PtPdSi (space group P-62m) was studied in PBE, where its conventional cell volume equals 132.4 Å³, its number of formula units Z equals 3 and its volume per atom equals 14.71 Å³. Within r2SCAN, Sr3MoSe6 (space group C2/m) is found to have a volume of the conventional unit cell of 591.8 Å³, a number of formula units Z of 2 and a volume per atom of 29.59 Å³. Within EAM (force field), NiMo3 (space group P2/m) is found to have a volume of the unit cell (4 atoms) of 59.81 Å³. Within optB88-vdW, 2H-WTe2 (space group P63/mmc) is found to have a unit cell volume (Z = 2) of 163.0 Å³.